Calculated properties

With r2SCAN meta-GGA, we obtain for the calcium yttrium bismuth oxide Ca2YBiO6 in R3 a calculated electronic band gap Eg in the nonpolar reference state of 2.91 eV.